Computed values

We ran r²SCAN+rVV10 on Ca2IrSi (R3m) and found that its states at Fermi level with spin-orbit coupling is 0.82 per eV per atom and its cohesive energy with spin-orbit coupling is 4.65 eV/atom.
When UTl₂Br₈ (C2/m) is calculated with r²SCAN+rVV10, the states at Fermi level with spin-orbit coupling is 0.18 per eV per atom.
We ran r2SCAN meta-GGA on CrHfGe (P6̄2m) and found that its states at Fermi level with spin-orbit coupling is 0.46 per eV per atom.
We ran r2SCAN meta-GGA on AuAg₂Sr₃ (Cmmm) and found that its states at Fermi level with spin-orbit coupling is 0.73 per eV per atom.
When Ta₂EuBa₃O₉ (P3̄m1) is calculated with r2SCAN meta-GGA, the states at Fermi level with spin-orbit coupling is 0.37 per eV per atom.
When InSr₂SbP (P2₁/m) is calculated with r²SCAN+rVV10, the states at Fermi level with spin-orbit coupling is 0.41 per eV per atom.
We ran r2SCAN meta-GGA on In₇AuSr₂ (P4mm) and found that its states at Fermi level with spin-orbit coupling is 0.24 per eV per atom.
When Ga₂Ir₂Y (I4/mmm) is calculated with r2SCAN meta-GGA, the states at Fermi level with spin-orbit coupling is 0.39 per eV per atom.